Computed values

| Formula | Space group | Theory | ⟨V_Bader⟩(Ca) [Å3] | ⟨V_Bader⟩(Si) [Å3] |
|---|---|---|---|---|
| Ca3Si4 | Immm | r²SCAN | 14.7 | 28.0 |